Simulation summary

At the r2SCAN + SOC level, p-type transport in Al10MgO16 in R3m (remark: The holes are so heavy that they may hop rather than move in bands, which the calculation assumes) shows a Seebeck coefficient (1e+18 cm⁻³ doping, 300 K) of 743 μV K⁻¹, a Seebeck coefficient (1e+19 cm⁻³ doping, 300 K) of 544 μV K⁻¹, a Seebeck coefficient (1e+20 cm⁻³ doping, 300 K) of 346 μV K⁻¹ and a Seebeck coefficient (1e+21 cm⁻³ doping, 300 K) of 150 μV K⁻¹.

At the r2SCAN + SOC level, n-type carriers in Sc5YN6 in C2/m (remark: The undoped crystal's own electrons and holes change the coefficient by 10 μV/K or more up to 10¹⁹ per cm³ at 600 K and up to 10¹⁹ at 900 K, and the second set's often at heavier doping and lower temperature too. Those values hang on the gap, and on giving electrons and holes the same relaxation time. r2SCAN usually makes a gap too narrow. HSE06 gives these bands a gap of 0.94 eV) shows a Seebeck coefficient (1e+18 cm⁻³ doping, 300 K) of -450 μV K⁻¹, a Seebeck coefficient (1e+19 cm⁻³ doping, 300 K) of -257 μV K⁻¹, a Seebeck coefficient (1e+20 cm⁻³ doping, 300 K) of -96 μV K⁻¹ and a Seebeck coefficient (1e+21 cm⁻³ doping, 300 K) of -23 μV K⁻¹.

According to HSE06 + SOC, n-type carriers in Ag4P2S7 in C2/c has a Seebeck coefficient (1e+18 cm⁻³ doping, 300 K) of -498 μV K⁻¹, a Seebeck coefficient (1e+19 cm⁻³ doping, 300 K) of -306 μV K⁻¹ and a Seebeck coefficient (1e+20 cm⁻³ doping, 300 K) of -136 μV K⁻¹.

At the r2SCAN + SOC level, p-type transport in BiCa2BaAs in P4mm shows a Seebeck coefficient (1e+18 cm⁻³ doping, 300 K) of 531 μV K⁻¹, a Seebeck coefficient (1e+19 cm⁻³ doping, 300 K) of 335 μV K⁻¹, a Seebeck coefficient (1e+20 cm⁻³ doping, 300 K) of 156 μV K⁻¹ and a Seebeck coefficient (1e+21 cm⁻³ doping, 300 K) of 60 μV K⁻¹.

According to hybrid DFT (HSE06), n-type carriers in CuErBaS3 in Cmcm has a Seebeck coefficient (1e+18 cm⁻³ doping, 300 K) of -420 μV K⁻¹, a Seebeck coefficient (1e+19 cm⁻³ doping, 300 K) of -228 μV K⁻¹ and a Seebeck coefficient (1e+20 cm⁻³ doping, 300 K) of -78 μV K⁻¹.

According to r2SCAN + SOC, n-type carriers in RuSi2 in Cmce (remark: The undoped crystal's own electrons and holes change the coefficient by 10 μV/K or more up to 10¹⁸ per cm³ at 600 K and up to 10¹⁹ at 900 K, and the second set's often at heavier doping and lower temperature too. Those values, of which some even have their sign reversed, hang on the gap, and on giving electrons and holes the same relaxation time. HSE06 gives these bands a gap of 1.13 eV) has a Seebeck coefficient (1e+18 cm⁻³ doping, 300 K) of -624 μV K⁻¹, a Seebeck coefficient (1e+19 cm⁻³ doping, 300 K) of -430 μV K⁻¹, a Seebeck coefficient (1e+20 cm⁻³ doping, 300 K) of -263 μV K⁻¹ and a Seebeck coefficient (1e+21 cm⁻³ doping, 300 K) of -125 μV K⁻¹.

At the HSE06 + SOC level, n-type carriers in Rb4H4Te2O10·10H2O in P-1 shows a Seebeck coefficient (1e+18 cm⁻³ doping, 300 K) of -461 μV K⁻¹, a Seebeck coefficient (1e+19 cm⁻³ doping, 300 K) of -266 μV K⁻¹, a Seebeck coefficient (1e+20 cm⁻³ doping, 300 K) of -103 μV K⁻¹ and a Seebeck coefficient (1e+21 cm⁻³ doping, 300 K) of -22 μV K⁻¹.

At the r2SCAN + SOC level, p-type transport in yavapaiite-type BaGeP2O8 shows a Seebeck coefficient (1e+18 cm⁻³ doping, 300 K) of 696 μV K⁻¹, a Seebeck coefficient (1e+19 cm⁻³ doping, 300 K) of 498 μV K⁻¹, a Seebeck coefficient (1e+20 cm⁻³ doping, 300 K) of 301 μV K⁻¹ and a Seebeck coefficient (1e+21 cm⁻³ doping, 300 K) of 114 μV K⁻¹.

According to HSE06 + SOC, n-type carriers in Ga2S3 in Cm has a Seebeck coefficient (1e+18 cm⁻³ doping, 300 K) of -368 μV K⁻¹, a Seebeck coefficient (1e+19 cm⁻³ doping, 300 K) of -185 μV K⁻¹, a Seebeck coefficient (1e+20 cm⁻³ doping, 300 K) of -99 μV K⁻¹ and a Seebeck coefficient (1e+21 cm⁻³ doping, 300 K) of -35 μV K⁻¹.

According to HSE06 + SOC, n-type carriers in Be2Si2As3P in C2 has a Seebeck coefficient (1e+18 cm⁻³ doping, 300 K) of -430 μV K⁻¹, a Seebeck coefficient (1e+19 cm⁻³ doping, 300 K) of -244 μV K⁻¹, a Seebeck coefficient (1e+20 cm⁻³ doping, 300 K) of -106 μV K⁻¹ and a Seebeck coefficient (1e+21 cm⁻³ doping, 300 K) of -36 μV K⁻¹.

At the r2SCAN + SOC level, electrons in LuOBr in P4/nmm shows a Seebeck coefficient (1e+18 cm⁻³ doping, 300 K) of -430 μV K⁻¹, a Seebeck coefficient (1e+19 cm⁻³ doping, 300 K) of -237 μV K⁻¹, a Seebeck coefficient (1e+20 cm⁻³ doping, 300 K) of -79 μV K⁻¹ and a Seebeck coefficient (1e+21 cm⁻³ doping, 300 K) of -45 μV K⁻¹.

According to hybrid DFT (HSE06), n-type carriers in SnAgHo in P63mc has a Seebeck coefficient (1e+18 cm⁻³ doping, 300 K) of -10 μV K⁻¹, a Seebeck coefficient (1e+19 cm⁻³ doping, 300 K) of -11 μV K⁻¹, a Seebeck coefficient (1e+20 cm⁻³ doping, 300 K) of -11 μV K⁻¹ and a Seebeck coefficient (1e+21 cm⁻³ doping, 300 K) of -12 μV K⁻¹.

At the r2SCAN + SOC level, holes in ZrP2Se6 in R3 shows a Seebeck coefficient (1e+18 cm⁻³ doping, 300 K) of 654 μV K⁻¹, a Seebeck coefficient (1e+19 cm⁻³ doping, 300 K) of 456 μV K⁻¹, a Seebeck coefficient (1e+20 cm⁻³ doping, 300 K) of 262 μV K⁻¹ and a Seebeck coefficient (1e+21 cm⁻³ doping, 300 K) of 93 μV K⁻¹.

According to r2SCAN + SOC, electrons in KC3O5N4H in P-1 (remark: The electrons are so heavy that they may hop rather than move in bands, which the calculation assumes) has a Seebeck coefficient (1e+18 cm⁻³ doping, 300 K) of -745 μV K⁻¹, a Seebeck coefficient (1e+19 cm⁻³ doping, 300 K) of -546 μV K⁻¹, a Seebeck coefficient (1e+20 cm⁻³ doping, 300 K) of -348 μV K⁻¹ and a Seebeck coefficient (1e+21 cm⁻³ doping, 300 K) of -152 μV K⁻¹.

At the HSE06 + SOC level, n-type carriers in Sr2SeS in P4/mmm shows a Seebeck coefficient (1e+18 cm⁻³ doping, 300 K) of -489 μV K⁻¹, a Seebeck coefficient (1e+19 cm⁻³ doping, 300 K) of -294 μV K⁻¹, a Seebeck coefficient (1e+20 cm⁻³ doping, 300 K) of -120 μV K⁻¹ and a Seebeck coefficient (1e+21 cm⁻³ doping, 300 K) of -30 μV K⁻¹.

According to r2SCAN + SOC, holes in Li7Sn2 in Cmmm (remark: The undoped crystal's own electrons and holes change the coefficient by 10 μV/K or more up to 10²⁰ per cm³ at 300 K, up to 10²¹ at 600 K and up to 10²¹ at 900 K, and the second set's often at heavier doping and lower temperature too. Those values, of which some even have their sign reversed, hang on the overlap, and on giving electrons and holes the same relaxation time. r2SCAN can close a real gap. HSE06 gives these bands no gap) has a Seebeck coefficient (1e+18 cm⁻³ doping, 300 K) of -7 μV K⁻¹, a Seebeck coefficient (1e+19 cm⁻³ doping, 300 K) of -7 μV K⁻¹, a Seebeck coefficient (1e+20 cm⁻³ doping, 300 K) of -6 μV K⁻¹ and a Seebeck coefficient (1e+21 cm⁻³ doping, 300 K) of -1 μV K⁻¹.

According to HSE06 + SOC, holes in Ca2Nb2O7 in C2/m has a Seebeck coefficient (1e+18 cm⁻³ doping, 300 K) of 732 μV K⁻¹, a Seebeck coefficient (1e+19 cm⁻³ doping, 300 K) of 534 μV K⁻¹, a Seebeck coefficient (1e+20 cm⁻³ doping, 300 K) of 339 μV K⁻¹ and a Seebeck coefficient (1e+21 cm⁻³ doping, 300 K) of 166 μV K⁻¹.

According to r2SCAN + SOC, p-type transport in Cd3Se2S in Cc has a Seebeck coefficient (1e+18 cm⁻³ doping, 300 K) of 521 μV K⁻¹, a Seebeck coefficient (1e+19 cm⁻³ doping, 300 K) of 326 μV K⁻¹, a Seebeck coefficient (1e+20 cm⁻³ doping, 300 K) of 152 μV K⁻¹ and a Seebeck coefficient (1e+21 cm⁻³ doping, 300 K) of 57 μV K⁻¹.

At the HSE06 + SOC level, p-type transport in AlIn3N4 in Cm shows a Seebeck coefficient (1e+18 cm⁻³ doping, 300 K) of 515 μV K⁻¹, a Seebeck coefficient (1e+19 cm⁻³ doping, 300 K) of 320 μV K⁻¹, a Seebeck coefficient (1e+20 cm⁻³ doping, 300 K) of 151 μV K⁻¹ and a Seebeck coefficient (1e+21 cm⁻³ doping, 300 K) of 89 μV K⁻¹.

According to HSE06 + SOC, n-type carriers in InSiTe3 in C2/m has a Seebeck coefficient (1e+18 cm⁻³ doping, 300 K) of -498 μV K⁻¹, a Seebeck coefficient (1e+19 cm⁻³ doping, 300 K) of -302 μV K⁻¹, a Seebeck coefficient (1e+20 cm⁻³ doping, 300 K) of -133 μV K⁻¹ and a Seebeck coefficient (1e+21 cm⁻³ doping, 300 K) of -44 μV K⁻¹.

According to r2SCAN + SOC, electrons in LaAs2P3 in P21/m (remark: The undoped crystal's own electrons and holes change the coefficient by 10 μV/K or more up to 10²⁰ per cm³ at 300 K, up to 10²⁰ at 600 K and up to 10²⁰ at 900 K, and the second set's often at heavier doping and lower temperature too. Those values, of which some even have their sign reversed, hang on the overlap, and on giving electrons and holes the same relaxation time. r2SCAN can close a real gap. HSE06 gives these bands a gap of 0.09 eV) has a Seebeck coefficient (1e+18 cm⁻³ doping, 300 K) of 3 μV K⁻¹, a Seebeck coefficient (1e+19 cm⁻³ doping, 300 K) of -7 μV K⁻¹, a Seebeck coefficient (1e+20 cm⁻³ doping, 300 K) of -67 μV K⁻¹ and a Seebeck coefficient (1e+21 cm⁻³ doping, 300 K) of -29 μV K⁻¹.

According to HSE06 + SOC, p-type transport in Ag5PTe2S4 in Amm2 has a Seebeck coefficient (1e+18 cm⁻³ doping, 300 K) of 33 μV K⁻¹, a Seebeck coefficient (1e+19 cm⁻³ doping, 300 K) of 279 μV K⁻¹, a Seebeck coefficient (1e+20 cm⁻³ doping, 300 K) of 140 μV K⁻¹ and a Seebeck coefficient (1e+21 cm⁻³ doping, 300 K) of 19 μV K⁻¹.

According to r2SCAN + SOC, n-type carriers in SnGe2Si in I-42d (remark: The undoped crystal's own electrons and holes change the coefficient by 10 μV/K or more up to 10¹⁸ per cm³ at 600 K and up to 10¹⁹ at 900 K, and the second set's often at heavier doping and lower temperature too. Those values hang on the gap, and on giving electrons and holes the same relaxation time. r2SCAN usually makes a gap too narrow. HSE06 gives these bands a gap of 0.92 eV) has a Seebeck coefficient (1e+18 cm⁻³ doping, 300 K) of -467 μV K⁻¹, a Seebeck coefficient (1e+19 cm⁻³ doping, 300 K) of -275 μV K⁻¹, a Seebeck coefficient (1e+20 cm⁻³ doping, 300 K) of -115 μV K⁻¹ and a Seebeck coefficient (1e+21 cm⁻³ doping, 300 K) of -39 μV K⁻¹.

At the HSE06 + SOC level, holes in La2GeMoO8 in I-4 shows a Seebeck coefficient (1e+18 cm⁻³ doping, 300 K) of 771 μV K⁻¹, a Seebeck coefficient (1e+19 cm⁻³ doping, 300 K) of 573 μV K⁻¹, a Seebeck coefficient (1e+20 cm⁻³ doping, 300 K) of 375 μV K⁻¹ and a Seebeck coefficient (1e+21 cm⁻³ doping, 300 K) of 181 μV K⁻¹.

At the HSE06 + SOC level, n-type carriers in MgBi2F12 in P-1 shows a Seebeck coefficient (1e+18 cm⁻³ doping, 300 K) of -485 μV K⁻¹, a Seebeck coefficient (1e+19 cm⁻³ doping, 300 K) of -290 μV K⁻¹, a Seebeck coefficient (1e+20 cm⁻³ doping, 300 K) of -118 μV K⁻¹ and a Seebeck coefficient (1e+21 cm⁻³ doping, 300 K) of -29 μV K⁻¹.

At the r2SCAN + SOC level, n-type carriers in rock-salt SrO in Fm-3m shows a Seebeck coefficient (1e+18 cm⁻³ doping, 300 K) of -517 μV K⁻¹, a Seebeck coefficient (1e+19 cm⁻³ doping, 300 K) of -321 μV K⁻¹, a Seebeck coefficient (1e+20 cm⁻³ doping, 300 K) of -141 μV K⁻¹ and a Seebeck coefficient (1e+21 cm⁻³ doping, 300 K) of -36 μV K⁻¹.

According to HSE06 + SOC, p-type transport in Hf7CeO16 in P1 has a Seebeck coefficient (1e+18 cm⁻³ doping, 300 K) of 618 μV K⁻¹, a Seebeck coefficient (1e+19 cm⁻³ doping, 300 K) of 420 μV K⁻¹, a Seebeck coefficient (1e+20 cm⁻³ doping, 300 K) of 233 μV K⁻¹ and a Seebeck coefficient (1e+21 cm⁻³ doping, 300 K) of 104 μV K⁻¹.

At the r2SCAN + SOC level, holes in anti-Ruddlesden-Popper Ca4Sb2O in I4/mmm shows a Seebeck coefficient (1e+18 cm⁻³ doping, 300 K) of 429 μV K⁻¹, a Seebeck coefficient (1e+19 cm⁻³ doping, 300 K) of 237 μV K⁻¹, a Seebeck coefficient (1e+20 cm⁻³ doping, 300 K) of 85 μV K⁻¹ and a Seebeck coefficient (1e+21 cm⁻³ doping, 300 K) of 23 μV K⁻¹.

According to r2SCAN + SOC, electrons in matlockite-type BaClF in P4/nmm has a Seebeck coefficient (1e+18 cm⁻³ doping, 300 K) of -424 μV K⁻¹, a Seebeck coefficient (1e+19 cm⁻³ doping, 300 K) of -232 μV K⁻¹ and a Seebeck coefficient (1e+20 cm⁻³ doping, 300 K) of -79 μV K⁻¹.

At the HSE06 + SOC level, p-type transport in TlHf2C MAX phase shows a Seebeck coefficient (1e+18 cm⁻³ doping, 300 K) of 1 μV K⁻¹ and a Seebeck coefficient (1e+19 cm⁻³ doping, 300 K) of 1 μV K⁻¹.

According to HSE06 + SOC, p-type transport in Bi2Ba3O6 in P-1 (remark: The holes are so heavy that they may hop rather than move in bands, which the calculation assumes) has a Seebeck coefficient (1e+18 cm⁻³ doping, 300 K) of 655 μV K⁻¹, a Seebeck coefficient (1e+19 cm⁻³ doping, 300 K) of 457 μV K⁻¹ and a Seebeck coefficient (1e+20 cm⁻³ doping, 300 K) of 259 μV K⁻¹.

According to HSE06 + SOC, n-type carriers in AlNaF4 in Cmcm has a Seebeck coefficient (1e+18 cm⁻³ doping, 300 K) of -422 μV K⁻¹, a Seebeck coefficient (1e+19 cm⁻³ doping, 300 K) of -230 μV K⁻¹ and a Seebeck coefficient (1e+20 cm⁻³ doping, 300 K) of -78 μV K⁻¹.